Mn₂FeO₃F (space group R3̄m)
functional: r²SCAN+U
density: 4.69 g/cm³
energy above competing phases: 63 meV/atom

Pa2Ru3Si (space group R-3m)
functional: r²SCAN
density: 12.87 g/cm³
energy above competing phases: -10 meV/atom
cohesive energy: 6.73 eV/atom
states at Fermi level: 0.98 per eV per atom

RbKCeTaO5 (space group P4/nmm)
functional: r²SCAN
density: 5.63 g/cm³
cohesive energy: 6.00 eV/atom

potassium zinc germanide K₂ZnGe₃ (space group P6/mmm), spin polarization neglected
functional: r²SCAN
density: 3.63 g/cm³
states at Fermi level: 0.233 per eV per atom

vacancy-ordered double perovskite Rb₂ZrI₆ (space group Fm3̄m)
functional: r²SCAN+rVV10
density: 4.48 g/cm³
energy above competing phases: 9 meV/atom
cohesive energy: 3.21 eV/atom

ZnSe₂O₄ (space group C2)
functional: r²SCAN+rVV10
density: 4.05 g/cm³
cohesive energy: 3.54 eV/atom

cesium copper indium chloride Cs₂CuInCl₆ (space group I4/mmm)
functional: r²SCAN+rVV10
density: 4.14 g/cm³
energy above competing phases: 16 meV/atom
cohesive energy: 3.34 eV/atom

CrB-type VB
functional: r²SCAN
density: 5.72 g/cm³
energy above competing phases: -56 meV/atom
cohesive energy: 6.35 eV/atom
states at Fermi level: 0.28 per eV per atom
experiment: density = 5.62 g/cm³ (X-ray density)

silver bismuth iodide Ag₃Bi₅I₁₂ (space group R3), spin polarization neglected
functional: r²SCAN
density: 5.88 g/cm³
cohesive energy: 2.13 eV/atom

sodium platinum hydride NaPtH (space group P4/mmm)
functional: r²SCAN
density: 9.51 g/cm³
energy above competing phases: 233 meV/atom
cohesive energy: 3.22 eV/atom
states at Fermi level: 0.21 per eV per atom

sodium barium technetium hydride NaBa₂TcH₆ (space group Fm3̄m)
functional: r²SCAN
density: 4.90 g/cm³
energy above competing phases: -32 meV/atom
cohesive energy: 3.05 eV/atom

PrPdCd₄ intermetallic (space group Cmcm)
functional: r²SCAN
density: 8.40 g/cm³
states at Fermi level: 0.619 per eV per atom